First-principles data

PET-OMat-S (machine-learned potential) gives intermetallic HfRuNiZn in No. 47 a cell volume of 58.52 Å³ and a number of atoms in the cell of 4.
r2SCAN gives Na₆CuPd₂O₆ (sodium copper palladium oxide) in No. 71 a cell volume of 398.4 Å³ and a number of atoms in the cell of 30.
r2SCAN+rVV10 gives Hg5 Se1 Te4 in No. 160 a cell volume (hexagonal axes) of 1007 Å³ and a number of formula units Z of 3.
PBE+U predicts that MgNi3V4O12 in C2/m has a cell volume of 404.4 Å³, a number of atoms in the cell of 40 and a volume per atom of 10.11 Å³.
r2SCAN+rVV10 gives CdZnSi2As4 in I-4 a cell volume (16 atoms) of 359.2 Å³ and a volume per atom of 22.45 Å³.
r2SCAN+U gives Br2 Cu3 F6 Ti1 in No. 12 a cell volume (24 atoms) of 439.4 Å³.
vdW-DF2 predicts that beryllium telluride in No. 136 has a cell volume of 202.2 Å³, a number of atoms in the cell of 8 and a volume per atom of 25.28 Å³.
HSE06 gives Ca2AgSi in Fm-3m a cell volume (Z = 4) of 384.5 Å³.
r2SCAN gives FrMnBr₃ (francium manganese bromide) in No. 194 (remark: not the ground state) a cell volume of 342.8 Å³ and a number of atoms in the cell of 10.
r2SCAN predicts that PbMg₂O₄ (lead magnesium oxide) in No. 14 has a cell volume (28 atoms) of 337.1 Å³ and a volume per atom of 12.04 Å³.
HSE06 predicts that aluminium nitride in No. 136 has a cell volume of 86.40 Å³ and a number of atoms in the cell of 8.
r2SCAN+rVV10 predicts that As1 Cu1 Se1 in No. 62 has a cell volume (Z = 4) of 253.4 Å³ and a volume per atom of 21.12 Å³.
SevenNet-l3i5 (machine-learned potential) predicts that Cd3Hg3TeS3Se2 in Cm has a cell volume (24 atoms) of 704.5 Å³.
r2SCAN+rVV10 gives Ga1 Ge4 Rb1 Se10 in No. 82 a cell volume (Z = 2) of 1144 Å³.
HSEsol gives ordered CuIn₀.₅Ga₀.₅Se₂ in No. 121 a cell volume (16 atoms) of 361.0 Å³ and a volume per atom of 22.56 Å³.
PBE+D3(BJ) gives TaSn2S6 in P-3m1 a cell volume of 190.3 Å³ and a number of formula units Z of 1.
MACE-MPA-0 (machine-learned potential) gives PbSrHf₂O₆ (lead strontium hafnium oxide) in No. 123 a cell volume (Z = 1) of 142.8 Å³.
HSEsol predicts that Mg3 Mo8 O33 Zn5 in No. 6 has a cell volume of 632.6 Å³, a number of atoms in the cell of 49 and a volume per atom of 12.91 Å³.
r2SCAN predicts that intermetallic Zr₂Ir₃In₂ in No. 166 has a cell volume (hexagonal axes) of 400.9 Å³, a number of formula units Z of 3 and a volume per atom of 19.09 Å³.
MACE-MPA-0 (machine-learned potential) predicts that As3 Ge2 Mg2 P1 in No. 5 has a cell volume of 395.1 Å³ and a number of formula units Z of 2.
WC gives Mn3Ge in Pm-3m a cell volume of 47.01 Å³ and a number of atoms in the cell of 4.
r2SCAN gives O48 Ru1 Si15 Zn16 in No. 1 a cell volume of 891.2 Å³ and a number of formula units Z of 1.
WC gives rock-salt titanium(IV) carbide a cell volume (8 atoms) of 79.87 Å³.
PET-OMat-S (machine-learned potential) gives Ni2CuAl in I4/mmm a cell volume (8 atoms) of 92.30 Å³ and a volume per atom of 11.54 Å³.